DFT results

crystal	space group	functional	result
Sr2CuAuAl4	Amm2, No. 38	r²SCAN	conventional cell volume 358.7 Å³; number of atoms in the cell 16; volume per atom 22.42 Å³
RbI3 (rubidium triiodide)	Pnma, No. 62	r2SCAN+rVV10	conventional cell volume (Z = 4) 685.4 Å³
AuCr2S4	Fd-3m, No. 227	r²SCAN	conventional cell volume (56 atoms) 1029 Å³
BaZnAsI	Pmm2	PBE+D3(BJ)	conventional cell volume (Z = 1) 151.5 Å³; volume per atom 37.87 Å³
GdSH	P6_3/mmc, No. 194	GGA-PBEsol	conventional cell volume (6 atoms) 89.83 Å³; volume per atom 14.97 Å³
CuHg2BS4	I-4, No. 82	r²SCAN	conventional cell volume 307.2 Å³; number of formula units Z 2
Sr3Rh7Cu2	R-3m, No. 166	r²SCAN	conventional cell volume (hexagonal axes) 639.1 Å³; number of atoms in the cell 36
Li2CdZnP2	R3m, No. 160	GGA-PBE	conventional cell volume (hexagonal axes) 315.7 Å³; number of formula units Z 3
stannite CZGeSe	I-42m, No. 121	r²SCAN	conventional cell volume (16 atoms) 348.3 Å³
lonsdaleite germanium	-	GFN1-xTB (tight binding)	conventional cell volume 97.39 Å³; number of atoms in the cell 4
TiTaMn	I4mm	GGA-PBEsol	conventional cell volume 86.89 Å³; number of formula units Z 2
C4N5S3	P-1	HSE06+D3(BJ)	conventional cell volume (24 atoms) 325.0 Å³
BaRhZn2	R3m, No. 160	GGA-PBEsol	conventional cell volume (hexagonal axes) 273.9 Å³; number of formula units Z 3
Zr2O3Te	Pcca, No. 54	r2SCAN+rVV10	conventional cell volume 370.1 Å³; number of formula units Z 4
AsAt3	R-3, No. 148	r2SCAN+rVV10	conventional cell volume (hexagonal axes) 951.7 Å³; number of atoms in the cell 24
wurtzite BAs	P63mc	PET-OMAD-S (machine-learned potential)	conventional cell volume 54.61 Å³; number of formula units Z 2